Simulation summary

At the HSE06 level, potassium lithium iodide (K2Li3I5) (C2/m, no. 12) shows a conventional cell volume of 705.9 Å³ and a number of formula units Z of 2.
According to PET-OMat-S (machine-learned potential), Cd2Zn8TeS5Se4 (Pm, no. 6) has a conventional cell volume of 472.1 Å³ and a number of formula units Z of 1.
At the r2SCAN level, Zr2InN MAX phase shows a conventional cell volume of 139.8 Å³ and a number of atoms in the cell of 8.
According to r2SCAN, intermetallic Tm3UPt12 (P4/mmm, no. 123) has a conventional cell volume (Z = 1) of 271.0 Å³.